First-principles data

| Formula | Symmetry | Theory | Remark | Result |
|---|---|---|---|---|
| RbZnAs | P-6m2, hexagonal | HSE06 | - | theoretical density 4.332 g/cm³; mean NN distance 2.869 Å; unit cell dimension a 4.253 Å; unit-cell parameter c 5.525 Å; mean bond length between the Rb site and its 12 nearest neighbours 3.696 Å |
| Sc5Rh | C2/m, monoclinic | r2SCAN | the magnetic order is undecided | site magnetic moment (max.) 0.41 μB; μ0M 0.00 T; absolute value of the spin polarization at EF 0.00 %; ferromagnetic stabilization energy relative to the lowest competing magnetic order -4 meV per magnetic atom |